Crystal, Space group, Method, Calculated band gap [eV]
Rb₂WO₄ (rubidium tungstate), "Fddd, no. 70", r²SCAN, 5.06
ZnInPS, "Pmn2₁, no. 31", HSE06, 1.56